First-principles data

Fe8O9 in P-1 | Boltzmann equation in r2SCAN+U (remark: without scattering by spins) | ratio of the best direction's lattice thermal conductivity to the worst's at 300 K by the Boltzmann equation in r2SCAN+U: 1.17 | lattice thermal conductivity in its worst direction at 300 K by the Boltzmann equation in r2SCAN+U: 3.78 W/(m K) | mean lattice thermal conductivity at 300 K by the Boltzmann equation in r2SCAN+U: 4.11 W/(m K) | mean lattice thermal conductivity in r2SCAN+U at 300 K in grains of 50 nm: 2.6 W/(m K)
PtCrSbO<sub>6</sub> in P4<sub>2</sub>nm, tetragonal | Boltzmann equation in r2SCAN+U (remark: without scattering by spins) | ratio of the best direction's lattice thermal conductivity to the worst's at 300 K by the Boltzmann equation in r2SCAN+U: 1.41 | lattice thermal conductivity in its worst direction at 300 K by the Boltzmann equation in r2SCAN+U: 30.52 W/(m K) | mean lattice thermal conductivity in r2SCAN+U at 300 K: 34.7 W/(m K)